Calculated properties

formula, symmetry, theory, "unit cell volume (hexagonal axes, Z = 3) [Å³]"
Li3MgO, R-3m, PET-OMat-S (machine-learned potential), 208.2